formula & symmetry & case & theory & remark & result \\
\hline
CoBe2Ge & Fm-3m & - & r²SCAN & - & density 6.30 g cm⁻³; decomposition energy ΔE_d (compound minus competing phases) 404 meV atom⁻¹; D(E_F) 0.34 per eV per atom \\
Sm3MnGaS7 (10-10) surface & P63 & outermost layer a half layer of Mn, subsurface 2 S & r²SCAN & 4f levels left out & bulk CBM minus lowest unoccupied surface-state energy 0.14 eV; mean of the two principal surface stresses (tension positive) -0.2 N/m \\
Mg4VN4 (001) surface & P-1 & outermost layer a half layer of Mg, subsurface N & r²SCAN & - & surface energy σ 1.27 J/m² \\
BaY2Si2O7F2 & P-1 & interstitial H, in the growth that favours it most & r2SCAN with HSE06 band edges & - & defect formation energy at the valence band maximum (q = +1) -1.95 eV; defect formation energy at the valence band maximum (q = -1) 6.35 eV \\
NbMnNi4 & C2/m & - & r²SCAN & - & DOS(E_F) 0.51 per eV per atom \\
Y4Ga2O9 & Pbcn & - & r²SCAN & - & c-axis hole mass m_h,c 1.9 m₀; hole effective mass along [010] 7.9 m₀; hole effective mass along [100] 17 m₀ \\
Sc3RuAg2 & P4/mmm & - & r²SCAN & - & elastic stiffness C11 173 GPa; elastic stiffness C12 71.2 GPa; elastic stiffness C13 79.9 GPa; elastic stiffness C33 130 GPa; elastic stiffness C44 43.8 GPa; elastic stiffness C66 41.5 GPa \\
Cu3PSe4 & I-42m & at 300 K & r²SCAN & - & phonon thermal conductivity 3.3 W/(m·K); phonon thermal conductivity of the isotopically pure crystal 3.4 W/(m·K); κ_L at 100 nm grain size 1.7 W/(m·K); lattice thermal diffusivity 1.8 mm²/s; C_V 1.90 MJ/(m³ K); heat-capacity-weighted relative anharmonic linewidth (% of phonon frequency) 3.9 \\
In2Au2Sn & P-3m1 & - & MACE-MPA-0 (machine-learned potential) & - & formation energy per atom -0.17 eV atom⁻¹ \\
CrPt11Ge24 & P2/m & dilute Cr impurity & r²SCAN & - & dopant heat of solution ΔH_sol 0.62 eV; dopant solution energy at the solubility limit 0.64 eV; dopant relaxation volume 1.1 Å³; dopant–vacancy binding energy 0.37 eV \\
zirconium triselenide (ZrSe3) & P21/m & F on the Se site, at (0.74, 0.25, 0.45) on a 2e lattice site & HSE06 & further charges may be stable & (+/0) defect level above the top of the valence band 1.00 eV; (+/0) defect level below the bottom of the conduction band 0.04 eV \\
K2CuNbS4 & Fddd & - & r2SCAN+rVV10 shifted to the HSE06 gap & - & RI (long-wavelength limit) 2.25; ion-clamped dielectric constant 5.08; 589 nm refractive index 2.43; birefringence Δn at long wavelengths 0.223; birefringence at 589 nm 0.265; direct absorption edge (α = 1 μm⁻¹) 2.78 eV \\
magnesium telluromolybdate (MgMoTeO6) & P312 & - & LDA+U & without LO-TO splitting & highest Γ-point phonon frequency 716 1/cm \\
Sc2MgAg2 & P4/mbm & - & r²SCAN & - & formation energy per atom -0.21 eV atom⁻¹ \\
Y3Rh2AgIn3 (11-20) surface & P-62m & outermost layer 2 In, subsurface Rh2Ag & r²SCAN & - & work function Φ 4.03 eV \\
LaMgN3 & P-1 & - & HSE06 & - & calculated band gap 0.00 eV \\